| crystal | space group | functional | volume of the conventional unit cell [Å³] | number of atoms in the cell |
|---|---|---|---|---|
| Sc2IrNi2Pt | C2/m | HSE06 | 181.2 | 12 |